Formula, Symmetry, Method, Result
CaAgIn, Pnma, DFT (r2SCAN), main component Vzz of the EFG tensor at Ca 1.22 ×10²¹ V/m²; ηQ(Ca) 0.47; magnitude of the Ca quadrupole coupling constant 1.21 MHz; highest NQR transition frequency for Ca 0.252 MHz; main component Vzz of the EFG tensor at Ag 8.85 ×10²¹ V/m²; ηQ(Ag) 0.01
Tl2TeBr6, P4/mnc, r2SCAN+rVV10, main component Vzz of the EFG tensor at Tl 7.75 ×10²¹ V/m²; ηQ(Tl) 0.45; main component Vzz of the EFG tensor at Te 2.02 ×10²¹ V/m²; ηQ(Te) 0.00
Y2CBr2, P-3m1, r2SCAN+rVV10, main component Vzz of the EFG tensor at Y 0.68 ×10²¹ V/m²; ηQ(Y) 0.00; main component Vzz of the EFG tensor at C 0.19 ×10²¹ V/m²; ηQ(C) 0.00; main component Vzz of the EFG tensor at Br 4.48 ×10²¹ V/m²; ηQ(Br) 0.00
CaMg5Sn2, Immm, DFT (r2SCAN), main component Vzz of the EFG tensor at Ca 2.14 ×10²¹ V/m²; ηQ(Ca) 0.01; magnitude of the Ca quadrupole coupling constant 2.11 MHz; highest NQR transition frequency for Ca 0.453 MHz; main component Vzz of the EFG tensor at Sn -4.75 ×10²¹ V/m²; ηQ(Sn) 0.69
SrYCuTeSe2, Cmcm, r2SCAN+rVV10, main component Vzz of the EFG tensor at Cu 1.60 ×10²¹ V/m²; ηQ(Cu) 0.36; magnitude of the Cu quadrupole coupling constant 8.49 MHz; highest NQR transition frequency for Cu 4.33 MHz; main component Vzz of the EFG tensor at Te -9.57 ×10²¹ V/m²; ηQ(Te) 0.11
ZrTa2Al, P4mm, DFT (r2SCAN), main component Vzz of the EFG tensor at Zr -1.06 ×10²¹ V/m²; ηQ(Zr) 0.00; magnitude of the Zr quadrupole coupling constant 4.52 MHz; highest NQR transition frequency for Zr 1.36 MHz; main component Vzz of the EFG tensor at Al -0.94 ×10²¹ V/m²; ηQ(Al) 0.00
Sr3TeS2, Immm, r2SCAN+rVV10, main component Vzz of the EFG tensor at Te 4.58 ×10²¹ V/m²; ηQ(Te) 0.04; main component Vzz of the EFG tensor at S 0.91 ×10²¹ V/m²; ηQ(S) 0.66; magnitude of the S quadrupole coupling constant 1.52 MHz; highest NQR transition frequency for S 0.813 MHz
Hf3Au, Pm-3n, DFT (r2SCAN), main component Vzz of the EFG tensor at Hf 22.5 ×10²¹ V/m²; ηQ(Hf) 0.00; magnitude of the Hf quadrupole coupling constant 1832 MHz; highest NQR transition frequency for Hf 393 MHz; main component Vzz of the EFG tensor at Au 0.00 ×10²¹ V/m²
Pd8As, I4/mmm, DFT (r2SCAN), main component Vzz of the EFG tensor at As 1.20 ×10²¹ V/m²; ηQ(As) 0.00; magnitude of the As quadrupole coupling constant 9.01 MHz; highest NQR transition frequency for As 4.51 MHz
YCu2GeSi, I4mm, DFT (r2SCAN), main component Vzz of the EFG tensor at Y 1.43 ×10²¹ V/m²; ηQ(Y) 0.00; main component Vzz of the EFG tensor at Cu -1.08 ×10²¹ V/m²; ηQ(Cu) 0.06; magnitude of the Cu quadrupole coupling constant 5.73 MHz; highest NQR transition frequency for Cu 2.87 MHz
Fr2LiGdI6, Fm-3m, r2SCAN+rVV10, main component Vzz of the EFG tensor at Fr 0.00 ×10²¹ V/m²; main component Vzz of the EFG tensor at Li 0.00 ×10²¹ V/m²; main component Vzz of the EFG tensor at Gd 0.00 ×10²¹ V/m²; main component Vzz of the EFG tensor at I 15.0 ×10²¹ V/m²; ηQ(I) 0.00; magnitude of the I quadrupole coupling constant 249 MHz
CsPb(CO3)F, P-6m2, DFT (r2SCAN), main component Vzz of the EFG tensor at C 3.07 ×10²¹ V/m²; ηQ(C) 0.00; main component Vzz of the EFG tensor at O 10.8 ×10²¹ V/m²; ηQ(O) 0.66; magnitude of the O quadrupole coupling constant 6.71 MHz; highest NQR transition frequency for O 1.88 MHz
K3VO3S, P21/m, DFT (r2SCAN), main component Vzz of the EFG tensor at V 4.67 ×10²¹ V/m²; ηQ(V) 0.21; magnitude of the V quadrupole coupling constant 5.88 MHz; highest NQR transition frequency for V 1.25 MHz; main component Vzz of the EFG tensor at S 4.06 ×10²¹ V/m²; ηQ(S) 0.19
YScCmSbO7, Imma, DFT (r2SCAN), main component Vzz of the EFG tensor at Sb 11.3 ×10²¹ V/m²; ηQ(Sb) 0.31; magnitude of the Sb quadrupole coupling constant 149 MHz; highest NQR transition frequency for Sb 43.8 MHz
CsInSb, C2/m, r2SCAN+rVV10, main component Vzz of the EFG tensor at Cs -0.33 ×10²¹ V/m²; ηQ(Cs) 0.36; magnitude of the Cs quadrupole coupling constant 0.028 MHz; highest NQR transition frequency for Cs 0.006 MHz; main component Vzz of the EFG tensor at In -3.91 ×10²¹ V/m²; ηQ(In) 1
Zr6SnBi2, P-62m, DFT (r2SCAN), main component Vzz of the EFG tensor at Sn -11.3 ×10²¹ V/m²; ηQ(Sn) 0.00; main component Vzz of the EFG tensor at Bi 11.5 ×10²¹ V/m²; ηQ(Bi) 0.00; magnitude of the Bi quadrupole coupling constant 118 MHz; highest NQR transition frequency for Bi 19.6 MHz
BiAlO4, Cmmm, DFT (r2SCAN), main component Vzz of the EFG tensor at Bi -22.7 ×10²¹ V/m²; ηQ(Bi) 0.67; magnitude of the Bi quadrupole coupling constant 232 MHz; highest NQR transition frequency for Bi 37.2 MHz; main component Vzz of the EFG tensor at Al 1.69 ×10²¹ V/m²; ηQ(Al) 0.06
KNaMoBr6, P-31c, r2SCAN+U+rVV10, main component Vzz of the EFG tensor at Br 27.4 ×10²¹ V/m²; ηQ(Br) 0.27; magnitude of the Br quadrupole coupling constant 204 MHz; highest NQR transition frequency for Br 103 MHz
YCu2Ga, P63/mmc, DFT (r2SCAN), main component Vzz of the EFG tensor at Ga 8.57 ×10²¹ V/m²; ηQ(Ga) 0.00; magnitude of the Ga quadrupole coupling constant 35.4 MHz; highest NQR transition frequency for Ga 17.7 MHz
LaYAsSe, R3m, r2SCAN+rVV10, main component Vzz of the EFG tensor at La -0.41 ×10²¹ V/m²; ηQ(La) 0.00; magnitude of the La quadrupole coupling constant 2.06 MHz; highest NQR transition frequency for La 0.442 MHz; main component Vzz of the EFG tensor at Y 0.53 ×10²¹ V/m²; ηQ(Y) 0.00
CsTlIn2I8, R-3, r2SCAN+rVV10, main component Vzz of the EFG tensor at In -1.31 ×10²¹ V/m²; ηQ(In) 0.00; magnitude of the In quadrupole coupling constant 24.4 MHz; highest NQR transition frequency for In 4.07 MHz
Y12Ru6Bi, Im-3, DFT (r2SCAN), main component Vzz of the EFG tensor at Bi 0.00 ×10²¹ V/m²
La12AgIn3, P4/mmm, DFT (r2SCAN), main component Vzz of the EFG tensor at Ag 2.33 ×10²¹ V/m²; ηQ(Ag) 0.00
Li3Nb2VO6, C2/m, r2SCAN+U, main component Vzz of the EFG tensor at Nb -3.87 ×10²¹ V/m²; ηQ(Nb) 0.37; magnitude of the Nb quadrupole coupling constant 29.9 MHz; highest NQR transition frequency for Nb 4.93 MHz; main component Vzz of the EFG tensor at V -5.99 ×10²¹ V/m²; ηQ(V) 0.97
Pu3Co, Cmcm, DFT (r2SCAN), main component Vzz of the EFG tensor at Co 4.60 ×10²¹ V/m²; ηQ(Co) 0.37; magnitude of the Co quadrupole coupling constant 46.7 MHz; highest NQR transition frequency for Co 9.87 MHz
C13H10Cl2N2O, C2/c, r2SCAN+rVV10, main component Vzz of the EFG tensor at O -12.6 ×10²¹ V/m²; ηQ(O) 0.83; magnitude of the O quadrupole coupling constant 7.79 MHz; highest NQR transition frequency for O 2.12 MHz; main component Vzz of the EFG tensor at N -8.93 ×10²¹ V/m²; ηQ(N) 0.30
Rb2O2, Cmce, DFT (r2SCAN), main component Vzz of the EFG tensor at Rb 7.31 ×10²¹ V/m²; ηQ(Rb) 0.72; magnitude of the Rb quadrupole coupling constant 23.6 MHz; highest NQR transition frequency for Rb 12.8 MHz; main component Vzz of the EFG tensor at O 29.7 ×10²¹ V/m²; ηQ(O) 0.06
Ag2O3, Fdd2, DFT (r2SCAN), main component Vzz of the EFG tensor at Ag -7.22 ×10²¹ V/m²; ηQ(Ag) 0.41
La2AgZn7, P-4m2, DFT (r2SCAN), main component Vzz of the EFG tensor at La 6.61 ×10²¹ V/m²; ηQ(La) 0.48; magnitude of the La quadrupole coupling constant 32.9 MHz; highest NQR transition frequency for La 6.89 MHz; main component Vzz of the EFG tensor at Ag 5.21 ×10²¹ V/m²; ηQ(Ag) 0.00
C7H6BrNO, P212121, r2SCAN+rVV10, main component Vzz of the EFG tensor at O 20.3 ×10²¹ V/m²; ηQ(O) 0.50; magnitude of the O quadrupole coupling constant 12.5 MHz; highest NQR transition frequency for O 3.60 MHz; main component Vzz of the EFG tensor at N -9.96 ×10²¹ V/m²; ηQ(N) 0.75
Au2SbTe, R3m, DFT (r2SCAN), main component Vzz of the EFG tensor at Sb 4.28 ×10²¹ V/m²; ηQ(Sb) 0.00; magnitude of the Sb quadrupole coupling constant 56.3 MHz; highest NQR transition frequency for Sb 16.9 MHz; main component Vzz of the EFG tensor at Te 11.8 ×10²¹ V/m²; ηQ(Te) 0.00
Ca5LaIn3, P63/mcm, DFT (r2SCAN), main component Vzz of the EFG tensor at La 3.29 ×10²¹ V/m²; ηQ(La) 0.00; magnitude of the La quadrupole coupling constant 16.4 MHz; highest NQR transition frequency for La 3.52 MHz; main component Vzz of the EFG tensor at In 5.57 ×10²¹ V/m²; ηQ(In) 0.88